First-principles data

[HSE12s] Cu1 Si1 Sr1 (P4/nmm), in the unit cell of SrIrSi: DOS within ~0.2 eV of E_F = 0.337 states/eV per atom
[HSE06] Pd1 Rh4 Ta5 (P4/mmm), (110) slab, film 8.0 angstroms in thickness: DOS within ~0.2 eV of E_F = 0.760 states/eV per atom
[r²SCAN] La6 Mn1 N2 Zn1 (I4/mmm), (110) plane strained biaxially by -1.2%: DOS within ~0.2 eV of E_F = 0.743 states/eV per atom, spin polarization near E_F = -25.44 %, maximum atom-resolved spin moment = 4.515 Bohr magnetons
[TM] Au1 Co1 In2 Sb2 (R3̄m): DOS within ~0.2 eV of E_F = 0.469 states/eV per atom
[r²SCAN] Co1 Ge2 Pt2 Ti1 (P6̄m2), external pressure of 3 GPa: DOS within ~0.2 eV of E_F = 0.609 states/eV per atom, spin polarization near E_F = -12.73 %, maximum atom-resolved spin moment = 1.600 Bohr magnetons
[HISS] Ag5 Cu3 (P2/m), (001) plane strained biaxially by -0.8%: DOS within ~0.2 eV of E_F = 0.219 states/eV per atom
[PBEsol] As1 C2 Se1 Ti4 (P6̄m2): DOS within ~0.2 eV of E_F = 0.462 states/eV per atom, Voigt–Reuss–Hill shear modulus = 111.1 GPa, Hill Young's modulus E_H = 276.8 GPa, elastic stiffness constant C11 = 286.9 GPa, elastic stiffness constant C12 = 122.0 GPa, elastic stiffness constant C13 = 123.1 GPa
[r²SCAN] Cd1 In1 Li2 (F4̄3m): DOS within ~0.2 eV of E_F = 0.249 states/eV per atom, average electron speed at the Fermi level = 11.26 10⁵ m/s, Drude ħω_p (rms average over x, y and z) = 6.751 eV, directionally averaged resistivity–mean free path product = 12.67 10⁻¹⁶ Ω m²
[LDA] Pd6 Ta1 Zn1 (P4/mmm), external pressure of 6 GPa (remark: doubtful): DOS within ~0.2 eV of E_F = 0.423 states/eV per atom
[LDA] In2Sb2S3Te3 (P2/m): DOS within ~0.2 eV of E_F = 0.238 states/eV per atom
[r²SCAN] Rh1 Ru5 Ta6, (100)-oriented film, approximately 12 Å in thickness, {110}-oriented in the parent tetragonal frame, cobalt in place of the outermost ruthenium: DOS within ~0.2 eV of E_F = 0.844 states/eV per atom
[rSCAN] As2 Co2 Ta1 (P3̄m1), in the unit cell of TaCo₂P₂: DOS within ~0.2 eV of E_F = 0.481 states/eV per atom
[r²SCAN+rVV10] Ga1 Mg1 Ru1 (Pmmm), (100) plane strained biaxially by +2.4%: DOS within ~0.2 eV of E_F = 0.664 states/eV per atom, average electron speed at the Fermi level = 4.278 10⁵ m/s, E_strain = 7.491 meV atom⁻¹, average in-plane stress (tensile positive) = 2.626 GPa
[WC] Cu2 Ni1 Rh1 (Fm3̄m): DOS within ~0.2 eV of E_F = 1.427 states/eV per atom, average electron speed at the Fermi level = 1.730 10⁵ m/s, spin polarization near E_F = -62.65 %, maximum atom-resolved spin moment = 0.586 Bohr magnetons
[r²SCAN+rVV10] Ru1 Y3 Zn2 (P4/mmm): DOS within ~0.2 eV of E_F = 0.724 states/eV per atom
[HSE12] Li3Zn (P4/mmm) (remark: doubtful: it relaxed to a cell whose proportions differ from the given one's by over 8%): DOS within ~0.2 eV of E_F = 0.346 states/eV per atom, average electron speed at the Fermi level = 8.242 10⁵ m/s
[r²SCAN+rVV10] I2 Mo1 O2 (C2/c): DOS within ~0.2 eV of E_F = 0.145 states/eV per atom
[MS0] Ga1 Si1 Sr1 Zn2 (I4mm), under uniaxial strain of +0.8% in the [100] direction: DOS within ~0.2 eV of E_F = 0.238 states/eV per atom, E_strain = -0.017 meV atom⁻¹, longitudinal stress in uniaxial tension (+) or compression (−) = 0.736 GPa
[PBEsol] Cu2 Hg1 Se2 Si1 Te2 (Fmm2), (110) slab, film 14.8 angstroms in thickness: DOS within ~0.2 eV of E_F = 0.461 states/eV per atom
[N12] Ag2 Au3 Ca1 Mg1 (C2) (remark: doubtful): DOS within ~0.2 eV of E_F = 0.347 states/eV per atom
[optB88-vdW] Nb4Mo (I4/m): DOS within ~0.2 eV of E_F = 1.146 states/eV per atom
[optPBE-vdW] Cr2 Ni1 (Fd3̄m), in the unit cell of Cr₂Ir: DOS within ~0.2 eV of E_F = 1.129 states/eV per atom, maximum atom-resolved spin moment = 0.000 Bohr magnetons
[HSE12s] Hf1 Sb1 Ti1 (P4/nmm): DOS within ~0.2 eV of E_F = 0.447 states/eV per atom
[rev-vdW-DF2] YRhAuAg (Pmmm): DOS within ~0.2 eV of E_F = 0.122 states/eV per atom